Calculated properties

At the HSE06 + SOC level, electrons in YScN2 in P4/mmm, No. 123 shows a Seebeck coefficient at 900 K (doping 1e+18 per cm³) of -562 μV/K, a Seebeck coefficient at 900 K (doping 1e+19 per cm³) of -398 μV/K, a Seebeck coefficient at 900 K (doping 1e+20 per cm³) of -209 μV/K and a Seebeck coefficient at 900 K (doping 1e+21 per cm³) of -69 μV/K.
According to HSE06 + SOC, electrons in kesterite Cu2ZnSnSe4 in I-4 has a Seebeck coefficient at 900 K (doping 1e+18 per cm³) of -370 μV/K, a Seebeck coefficient at 900 K (doping 1e+19 per cm³) of -218 μV/K and a Seebeck coefficient at 900 K (doping 1e+20 per cm³) of -133 μV/K.
According to r²SCAN + SOC, holes in Rb2SnO2 in P212121, No. 19 has a Seebeck coefficient at 900 K (doping 1e+18 per cm³) of 711 μV/K, a Seebeck coefficient at 900 K (doping 1e+19 per cm³) of 513 μV/K, a Seebeck coefficient at 900 K (doping 1e+20 per cm³) of 316 μV/K and a Seebeck coefficient at 900 K (doping 1e+21 per cm³) of 131 μV/K.
According to HSE06 + SOC, electrons in V2O5 in C2/m, No. 12 has a Seebeck coefficient at 900 K (doping 1e+18 per cm³) of -784 μV/K, a Seebeck coefficient at 900 K (doping 1e+19 per cm³) of -586 μV/K, a Seebeck coefficient at 900 K (doping 1e+20 per cm³) of -388 μV/K and a Seebeck coefficient at 900 K (doping 1e+21 per cm³) of -193 μV/K.
At the r²SCAN + SOC level, holes in AgGa5Te8 in C2, No. 5 (remark: The undoped crystal's own electrons and holes change the coefficient by 10 μV/K or more up to 10¹⁸ per cm³ at 300 K, up to 10¹⁹ at 600 K and up to 10²⁰ at 900 K, and the second set's often at heavier doping and lower temperature too. Those values, of which some even have their sign reversed, hang on the gap, and on giving electrons and holes the same relaxation time. r2SCAN usually makes a gap too narrow. HSE06 gives these bands a gap of 0.56 eV) shows a Seebeck coefficient at 900 K (doping 1e+18 per cm³) of -108 μV/K, a Seebeck coefficient at 900 K (doping 1e+20 per cm³) of 228 μV/K and a Seebeck coefficient at 900 K (doping 1e+21 per cm³) of 81 μV/K.
At the r²SCAN + SOC level, holes in CaHf(BO3)2 in R-3, No. 148 shows a Seebeck coefficient at 900 K (doping 1e+18 per cm³) of 828 μV/K, a Seebeck coefficient at 900 K (doping 1e+19 per cm³) of 629 μV/K, a Seebeck coefficient at 900 K (doping 1e+20 per cm³) of 431 μV/K and a Seebeck coefficient at 900 K (doping 1e+21 per cm³) of 235 μV/K.
According to r²SCAN + SOC, holes in YCuS2 in Pnma has a Seebeck coefficient at 900 K (doping 1e+18 per cm³) of 761 μV/K, a Seebeck coefficient at 900 K (doping 1e+19 per cm³) of 563 μV/K, a Seebeck coefficient at 900 K (doping 1e+20 per cm³) of 367 μV/K and a Seebeck coefficient at 900 K (doping 1e+21 per cm³) of 185 μV/K.
At the HSE06 + SOC level, electrons in Lu4Zr3O12 in P1 shows a Seebeck coefficient at 900 K (doping 1e+18 per cm³) of -800 μV/K, a Seebeck coefficient at 900 K (doping 1e+19 per cm³) of -601 μV/K, a Seebeck coefficient at 900 K (doping 1e+20 per cm³) of -403 μV/K and a Seebeck coefficient at 900 K (doping 1e+21 per cm³) of -207 μV/K.
At the r²SCAN + SOC level, holes in Sr3GaP3 in Cmce (remark: The undoped crystal's own electrons and holes change the coefficient by 10 μV/K or more up to 10¹⁸ per cm³ at 900 K, and the second set's often at heavier doping and lower temperature too. Those values hang on the gap, and on giving electrons and holes the same relaxation time. r2SCAN usually makes a gap too narrow. HSE06 gives these bands a gap of 1.37 eV) shows a Seebeck coefficient at 900 K (doping 1e+18 per cm³) of 568 μV/K, a Seebeck coefficient at 900 K (doping 1e+19 per cm³) of 512 μV/K, a Seebeck coefficient at 900 K (doping 1e+20 per cm³) of 320 μV/K and a Seebeck coefficient at 900 K (doping 1e+21 per cm³) of 151 μV/K.
At the r²SCAN + SOC level, holes in CaAl2Se4 in Cccm, No. 66 shows a Seebeck coefficient at 900 K (doping 1e+18 per cm³) of 734 μV/K, a Seebeck coefficient at 900 K (doping 1e+19 per cm³) of 535 μV/K, a Seebeck coefficient at 900 K (doping 1e+20 per cm³) of 338 μV/K and a Seebeck coefficient at 900 K (doping 1e+21 per cm³) of 152 μV/K.
According to r²SCAN + SOC, holes in Hg3TeS2 in Cc, No. 9 (remark: The undoped crystal's own electrons and holes change the coefficient by 10 μV/K or more up to 10¹⁹ per cm³ at 300 K, up to 10²⁰ at 600 K and up to 10²⁰ at 900 K, and the second set's often at heavier doping and lower temperature too. Those values, of which some even have their sign reversed, hang on the gap, and on giving electrons and holes the same relaxation time. r2SCAN usually makes a gap too narrow) has a Seebeck coefficient at 900 K (doping 1e+18 per cm³) of -50 μV/K, a Seebeck coefficient at 900 K (doping 1e+19 per cm³) of -26 μV/K, a Seebeck coefficient at 900 K (doping 1e+20 per cm³) of 162 μV/K and a Seebeck coefficient at 900 K (doping 1e+21 per cm³) of 118 μV/K.
At the HSE06 + SOC level, electrons in rhombohedral LaOF in R-3m, No. 166 shows a Seebeck coefficient at 900 K (doping 1e+18 per cm³) of -746 μV/K, a Seebeck coefficient at 900 K (doping 1e+19 per cm³) of -547 μV/K, a Seebeck coefficient at 900 K (doping 1e+20 per cm³) of -349 μV/K and a Seebeck coefficient at 900 K (doping 1e+21 per cm³) of -152 μV/K.